Simulation summary

Task: estimate the r2SCAN result for the (100) surface of Sr8Mn2FeN8 (C2/m) (ending in Sr over N and Sr and, on the other side, ending in SrN over Fe).
Answer: mean surface excess energy per unit area 0.96 J/m² and average of the principal surface stresses (mean of both faces, tension positive) 0.6 N/m

Task: estimate the r2SCAN result for CaPdAl (010) (Pbcm) (Ca-terminated, with Pd beneath and, on the other side, terminated by 2 Al, with Ca beneath).
Answer: mean surface excess energy per unit area 1.26 J/m² and average of the principal surface stresses (mean of both faces, tension positive) 0.5 N/m

Task: estimate the r2SCAN result for C36 HfZn2 (0001) (Hf-terminated, with Zn beneath and, on the other side, terminated by 3 Zn, with Hf and Zn beneath).
Answer: mean surface excess energy per unit area 1.76 J/m² and average of the principal surface stresses (mean of both faces, tension positive) 1.8 N/m

Q: What does r2SCAN give for Cr5Al2C3 (0001) (R-3m) (Cr-terminated, with C and Cr beneath and, on the other side, Al-terminated, with Cr and C beneath)?
A: The mean surface excess energy per unit area is 2.26 J/m² and the average of the principal surface stresses (mean of both faces, tension positive) is -0.5 N/m.

Q: What does r2SCAN give for Ru2MnAl (100) (Fm-3m) (terminated by 2 Ru, with MnAl beneath and, on the other side, MnAl-terminated, with 2 Ru beneath)?
A: The mean surface excess energy per unit area is 2.75 J/m² and the average of the principal surface stresses (mean of both faces, tension positive) is 1.0 N/m.

Q: What does r2SCAN give for CaSc3(BO3)4 (11-20) (R32) (O-terminated, with 2 O and Sc beneath and, on the other side, terminated by 4 O, with 2 Sc beneath)?
A: The mean surface excess energy per unit area is 1.08 J/m² and the average of the principal surface stresses (mean of both faces, tension positive) is 0.5 N/m.

Q: What does r2SCAN give for TmNi2Al3 (11-20) (P6/mmm) (Tm3Ni2Al-terminated, with 2 Al beneath and, on the other side, terminated by 2 Al, with Al beneath)?
A: The mean surface excess energy per unit area is 1.82 J/m² and the average of the principal surface stresses (mean of both faces, tension positive) is 1.1 N/m.

Task: estimate the r2SCAN result for HfB12 (100) (Fm-3m) (terminated by 4 B, with 4 B beneath and, on the other side, HfB4-terminated, with 4 B beneath).
Answer: mean surface excess energy per unit area 2.59 J/m² and average of the principal surface stresses (mean of both faces, tension positive) 2.2 N/m